{"compound": "Zr3PdPt2In3", "space_group": "P-62m", "method": "DFT-r2SCAN", "mean atoms-in-molecules (AIM) basin volume for Zr [Å3]": 14.7, "mean atoms-in-molecules (AIM) basin volume for Pd [Å3]": 20.6, "mean atoms-in-molecules (AIM) basin volume for Pt [Å3]": 26.0, "mean atoms-in-molecules (AIM) basin volume for In [Å3]": 19.5}
{"compound": "Au2Ag2Al", "space_group": "I4/mmm", "system": "on the lattice of Pd2Ag2Al", "method": "DFT-PBEsol", "computed energy band gap [eV]": 0.0}
{"compound": "Cr2SnV3(PO4)6", "space_group": "P1", "method": "r2SCAN+U", "DOS at the Fermi level (SOC included) [per eV per atom]": 0.27}
{"compound": "Ti4MoV3C4", "space_group": "R3m", "method": "DFT-PBEsol", "min. optical phonon freq. at Γ (imag. as negative) [cm^-1]": 172.2}
{"compound": "YAu2Si2", "space_group": "I4/mmm", "system": "Sn at the Si position, 1 out of 10", "method": "DFT-HSE06", "electronic DOS in a window of about ±0.4 eV centered on the Fermi energy [states/eV per atom]": 0.202}
{"compound": "Ir3Pd2", "space_group": "I4/mmm", "method": "PET-OMat-S (machine-learned potential)", "min. optical phonon freq. at Γ (imag. as negative) [cm^-1]": 69.76}
{"compound": "BaSr2SnCl8", "space_group": "Pmmm", "method": "r2SCAN+rVV10", "m_e* [m_0]": 1.40}
{"compound": "KMgCo2Cl8", "space_group": "P-1", "method": "r2SCAN+U+rVV10", "electron effective mass for density of states calculations [m_0]": 9.1, "effective density of states in the conduction band at 300 K [per cm³]": 6.9e+20, "energy offset of the next same-spin conduction band [eV]": 2.62, "effective mass of a hole (m*_h) [m_0]": 6.1, "DOS effective mass m*_DOS (holes) [m_0]": 4.7, "valence-band effective DOS at 300 K [per cm³]": 2.5e+20}
{"compound": "NiMn(BO3)2", "space_group": "R-3", "system": "start: r²SCAN", "method": "DFT (r2SCAN)", "r2SCAN mean-field band gap underlying one-shot GW [eV]": 1.77}
{"compound": "Sr2SeBr2", "system": "Cl at the Br position in a sheet, 1 out of 14", "method": "SevenNet-l3i5 (machine-learned potential)", "substitutional energy [eV]": -0.4}
{"compound": "C3H3InO6", "space_group": "P63", "system": "Sn on In's site, in equilibrium with the phases into which the crystal would decompose", "method": "r2SCAN+rVV10 with HSE06 band edges", "E_f(q = +1, E_F = E_VBM) [eV]": -2.04, "E_f(q = 0, E_F = E_VBM) [eV]": 1.93, "E_f(q = -1, E_F = E_VBM) [eV]": 5.51}
{"compound": "NaBeSb", "space_group": "P4/nmm", "system": "on the lattice of NaBeAs", "method": "MS2", "m_e* [m_0]": 0.45}
{"compound": "RuPdNi2Si2", "space_group": "P4mm", "method": "rMS-RPBEl", "volume [Å3/atom]": 12}
{"compound": "KNaIrF6", "space_group": "P312", "method": "DFT-r2SCAN", "ΔE_hull [meV atom⁻¹]": 22, "cohesive energy per atom [eV per atom]": 3.96, "ρ [g/cc]": 4.00, "heat of formation with spin-orbit effects included [eV per atom]": -2.396, "spin-orbit-corrected cohesive energy E_coh [eV per atom]": 3.91}
{"compound": "Sc2Zr3Fe2", "space_group": "C2/m", "method": "DFT-r2SCAN", "heat of formation [eV per atom]": 0.0}
{"compound": "Cu2RuO5", "space_group": "P1", "method": "DFT-HSE06", "heat of formation [eV per atom]": -0.6}
{"compound": "Y4Au4SiGe3", "space_group": "Cm", "system": "biaxially strained by -1.2% in the (010) plane", "method": "DFT-r2SCAN", "volume [Å3/atom]": 21}
{"compound": "MnPtCoAl", "space_group": "F-43m", "method": "OFR2", "magnetization M [μB/atom]": 1.2}
{"compound": "CdHCl3", "space_group": "P21/m", "method": "r2SCAN+rVV10 shifted to the HSE06 gap", "RI (long-wavelength limit)": 1.78, "ion-clamped dielectric constant": 3.17, "index of refraction n for 589 nm light": 1.81, "birefringence in the long-wavelength limit": 0.123, "589 nm birefringence": 0.131, "V-number": 39}
{"compound": "TiVMo2O6", "space_group": "R3", "system": "+2% strain applied along the [0001] axis", "method": "DFT-r2SCAN", "strain averaged over the two transverse directions [%]": -0.930}
{"compound": "Co2Ir", "space_group": "Cmcm", "method": "DFT-r2SCAN", "magnetization M [μB/atom]": 1.5}
{"compound": "Nb2V3Cr", "space_group": "R-3m", "method": "DFT-r2SCAN", "mean Bader effective charge Q_B of Nb [e]": 0.50, "mean Bader effective charge Q_B of V [e]": -0.03, "mean Bader effective charge Q_B of Cr [e]": -0.91}
{"compound": "Ba3TiS5", "space_group": "I4/mcm", "method": "r2SCAN+rVV10", "elastic constant C11 [GPa]": 67.6, "elastic constant C12 [GPa]": 24.6, "elastic constant C13 [GPa]": 35.3, "elastic constant C33 [GPa]": 79.3, "elastic constant C44 [GPa]": 34.7, "elastic constant C66 [GPa]": 27.5}
{"compound": "Sr2ZnGa", "space_group": "P21/m", "method": "DFT-r2SCAN", "strontium 4d density of states at the Fermi energy per eV per strontium atom": 0.57, "zinc 3d density of states at the Fermi energy per eV per zinc atom": 0.006, "gallium 4s density of states at the Fermi energy per eV per gallium atom": 0.022, "gallium 4p density of states at the Fermi energy per eV per gallium atom": 0.69}